Formula & Space group & Functional & Remark & Result \\
\hline
Al3P2As & #156 & PBE & - & cell volume (Z = 1) 130.3 Å³ \\
In3GaAs4 & P-43m & vdW-DF-cx & - & unit cell volume 221.4 Å³; number of atoms in the cell 8 \\
HfNbN2 & P-6m2 & WC & - & unit cell volume 44.00 Å³; number of atoms in the cell 4 \\
yttrium palladium silicide Y2PdSi3 & #191 & r²SCAN & - & volume of the conventional unit cell 233.5 Å³; number of formula units Z 2 \\
Ni2PdSn & Fm-3m & PBE & - & unit cell volume (16 atoms) 227.5 Å³; volume per atom 14.22 Å³ \\
CaSO4 & F-43m & PBEsol & - & volume of the unit cell (24 atoms) 605.1 Å³ \\
Ti3Au2 intermetallic & #139 & SevenNet-l3i5 (machine-learned potential) & doubtful: it relaxed to a cell whose proportions differ from the given one's by over 8% & unit-cell volume 172.0 Å³; number of formula units Z 2 \\
WPt3 intermetallic & #123 & BEEF-vdW & - & volume of the unit cell (Z = 1) 63.37 Å³ \\
Cs4BiCu6SbF22 & #8 & HSE06 & - & unit cell volume 1203 Å³; number of atoms in the cell 68 \\
WTiSi2 & Imm2 & PBEsol & - & unit cell volume (8 atoms) 115.3 Å³ \\
barium copper scandium telluride BaCuScTe3 & #63 & HSEsol & - & unit cell volume 680.9 Å³; number of atoms in the cell 24; volume per atom 28.37 Å³ \\
Pb3SnSe2Te2 & #123 & PET-OMAD-S (machine-learned potential) & - & cell volume V 244.5 Å³; number of atoms in the cell 8 \\
In3IrAu2 intermetallic & #123 & PBEsol & - & volume of the conventional unit cell 111.1 Å³; number of atoms in the cell 6 \\
Ta3WAs4 & P-1 & r²SCAN & - & unit cell volume 279.4 Å³; number of formula units Z 2 \\
platinum indium germanide Pt5InGe & #123 & r²SCAN & - & unit-cell volume (Z = 1) 114.4 Å³ \\
AuIn16Ge16Te47 & #8 & r2SCAN+rVV10 & - & cell volume V 5074 Å³; number of formula units Z 2; volume per atom 31.71 Å³ \\
calcium gallium germanide Ca2Ga7Ge & #99 & r²SCAN & - & cell volume (10 atoms) 201.8 Å³ \\
KAs4O6I & P6/mmm & PBEsol & - & unit cell volume (Z = 1) 221.2 Å³; volume per atom 18.43 Å³ \\
zinc-blende InP & F-43m & PET-OMAD-S (machine-learned potential) & - & unit cell volume (Z = 4) 203.4 Å³; volume per atom 25.42 Å³ \\
manganese titanium bromide MnTiBr5 & #20 & r2SCAN+U+rVV10 & - & volume of the unit cell (28 atoms) 765.0 Å³ \\
magnesium gold phosphide MgAuP & #194 & TM & - & unit cell volume 106.0 Å³; number of atoms in the cell 6; volume per atom 17.67 Å³ \\
VSb2O5 & #62 & r2SCAN+U & - & cell volume (32 atoms) 481.9 Å³; volume per atom 15.06 Å³ \\
gallium aluminum ruthenium nitride Ga7Al24RuN32 & #8 & r²SCAN & - & conventional cell volume (Z = 2) 1368 Å³ \\
iridium indium antimonide IrInSb & #216 & r²SCAN & - & conventional cell volume 258.5 Å³; number of atoms in the cell 12; volume per atom 21.54 Å³ \\